First-principles data

PET-MAD-S 1.6 (machine-learned potential) run on Nb4N3 (R-3m) finished: volume of the conventional unit cell (hexagonal axes) = 253.9 Å³, number of atoms in the cell = 21
PBEsol run on Al5CuTa2 (P4/mmm) finished: volume of the conventional unit cell = 123.0 Å³, number of atoms in the cell = 8, volume per atom = 15.37 Å³
r2SCAN+U run on MoCrO4 (I4_1md) finished: volume of the conventional unit cell (Z = 4) = 254.4 Å³
HSE06 run on 15R-ZnS finished: volume of the conventional unit cell (hexagonal axes, 30 atoms) = 601.4 Å³
PET-OMAD-S (machine-learned potential) run on NiAs-type CuSn finished: volume of the conventional unit cell (4 atoms) = 72.98 Å³, volume per atom = 18.25 Å³
PBEsol run on VNbMgO6 (Cm) finished: volume of the conventional unit cell (18 atoms) = 208.5 Å³
PBEsol run on Ni2RuCo (Pm) finished: volume of the conventional unit cell = 133.8 Å³, number of atoms in the cell = 12, volume per atom = 11.15 Å³
r2SCAN+rVV10 run on rock salt ZrN (Fm-3m) finished: volume of the conventional unit cell (8 atoms) = 96.11 Å³, volume per atom = 12.01 Å³
PET-MAD-S 1.6 (machine-learned potential) run on chalcopyrite GaAgS2 finished: volume of the conventional unit cell = 344.7 Å³, number of atoms in the cell = 16
PET-MAD-S 1.6 (machine-learned potential) run on Mg3SbAs (C2/m) finished: volume of the conventional unit cell = 473.9 Å³, number of atoms in the cell = 20
r2SCAN run on W7Ir (C2/m) finished: volume of the conventional unit cell = 251.6 Å³, number of formula units Z = 2
OFR2 run on CuAg3Br8 (R-3m) finished: volume of the conventional unit cell (hexagonal axes, 36 atoms) = 883.0 Å³